r2SCAN+rVV10 predicts that Fm-3m TiC(100) on Im-3m Mo(100) has a W_sep of 5.41 J/m^2, a d_min (film–substrate) of 2.05 angstrom and a contact potential difference of 0.71 eV.
r2SCAN+rVV10 gives a Cs₂S (001) [Pnma]/RbErO₂ (10-11) [R-3m] junction a W_sep of 0.44 J/m^2, a d_min (film–substrate) of 2.85 angstrom and a dipole potential step across the interface of 0.80 eV.
r2SCAN+rVV10 gives a Bi₂OS₂ (001) [P4/nmm]/PbTe (100) [Fm-3m] junction a W_sep of 0.387 J/m^2, a d_min (film–substrate) of 3.38 angstrom and a dipole potential step across the interface of 0.0513 eV.
r2SCAN+rVV10 gives Pt(111) on SrO(110) (rock salt structure) (remark: this method failed a lab check: a work of adhesion's change between two substrates) a W_sep of 1.58 J/m^2, a work of adhesion Wad (at most 2γ_metal) of 1.58 J/m^2 and a contact angle θ of 104 degrees.
r2SCAN+rVV10 predicts that a Ni (110) [Fm-3m]/Co (110) [Fm-3m] junction, lattice match 3 has a W_sep of 5.95 J/m^2, a d_min (film–substrate) of 2.44 angstrom and a contact potential difference of -0.258 eV.
r2SCAN+rVV10 predicts that a Mn₂Au (001) [I4/mmm]/CoAl (110) [Pm-3m] junction has a W_sep of 3.43 J/m^2 and a d_min (film–substrate) of 2.26 angstrom.
r2SCAN+rVV10 gives a ZrOS (110) [P2₁3]/ScAuSn (110) [F-43m] junction a W_sep of 1.33 J/m^2, a d_min (film–substrate) of 2.07 angstrom and a dipole potential step across the interface of 0.0582 eV.
r2SCAN+rVV10 gives a Sr₄P₂O (001) [I4/mmm]/CaO (100) [Fm-3m] junction a W_sep of 0.64 J/m^2, a d_min (film–substrate) of 2.55 angstrom and a dipole potential step across the interface of 1.07 eV.
r2SCAN+rVV10 predicts that an YSi₂ (001) [I4₁/amd]/CaS (100) [Fm-3m] junction, lattice match 2 (remark: this method failed a lab check: work of separation) has a W_sep of 0.525 J/m^2.
r2SCAN+rVV10 predicts that an Al (100) [Fm-3m]/KNiF₃ (100) [Pm-3m] junction (remark: this method failed a lab check: work of separation) has a W_sep of 1.19 J/m^2.
r2SCAN+rVV10 gives Im-3m Cr(110) on P-421m BaTe3(100) (remark: this method failed a lab check: work of separation) a W_sep of 2.39 J/m^2.
r2SCAN+rVV10 gives Fddd RuGa2(001) on P-3m1 CaCd2Sb2(0001) a W_sep of 1.43 J/m^2, a d_min (film–substrate) of 2.69 angstrom and a dipole potential step across the interface of 0.892 eV.